Computed values

PBEsol with the coupling to phonons gives Sc2Ti3CN4 in R-3m an electronic specific heat coefficient γ of 8.21 mJ/(mol K²).
r²SCAN+D3(BJ) gives a nanosheet of TiZnAs$_2$S$_8$ in C2, No. 5 (layer count 1) a calculated band gap E$_g$ of 0.70 eV.
r²SCAN+rVV10 gives the (100) ThO$_4$Te surface in P2$_1$/c, No. 14 a surface ionisation potential from a semi-local functional of 5.90 eV and a surface electron affinity (semilocal DFT) of 1.61 eV.
WC gives CdLiP in F$\bar{4}$3m, No. 216 (at the lattice parameters of LiZnP) a frequency of the lowest Γ-point optical mode (negative values denote imaginary frequencies) of 282.6 cm-1.
WC predicts that KTaO3 in Pm-3m (+1.5% biaxial strain in the (001) plane) has a calculated band gap E$_g$ of 2.05 eV. In experiments on KTaO3 (Pm-3m), the band gap is 3.6 eV (n-type).
r²SCAN+U gives HfFe$_2$LuO$_6$ in P2$_1$, No. 4 a volume per atom of 11.3 A^3/atom.
r2SCAN gives tongbaite (trichromium dicarbide) a density ρ of 6.71 g/cm^3, a decomposition energy (negative if stable) of -4 meV atom⁻¹, an atomisation energy per atom of 5.14 eV per atom and a density of states at the Fermi level of 0.47 per eV per atom. In the lab, it shows a density of 6.6 g/cm³ (orthorhombic) and a cohesive energy of 5.59 eV per atom (from measured formation heat and elemental cohesive energies).
r2SCAN predicts that Na4FeO3 in Cc has a density ρ of 2.75 g/cm^3, a decomposition energy (negative if stable) of 62 meV atom⁻¹ and an atomisation energy per atom of 3.61 eV per atom. Experiment gives it a density of 2.75 g/cm³ (single crystal).